Simulation summary

## tetragonal Ge1 Mg2 N4 Si1 (space group I-4, #82)
PET-OMat-S (machine-learned potential) results
unit-cell volume (16 atoms): 182.9 Å³

## tetragonal ruthenium nickel germanide Ru2NiGe2 (space group I4mm, #107)
MACE-MPA-0 (machine-learned potential) results
unit-cell volume: 132.6 Å³
number of formula units Z: 2

## monoclinic calcium lanthanum tantalum oxide Ca2LaTaO6 (space group C2/m, #12)
DFT-PBEsol results
unit-cell volume: 281.4 Å³
number of atoms in the cell: 20

## Sr2Mn2SnGe (space group Imma)
PET-OMat-S (machine-learned potential) results
remark: not the ground state
unit-cell volume: 642.3 Å³
number of atoms in the cell: 24
volume per atom: 26.76 Å³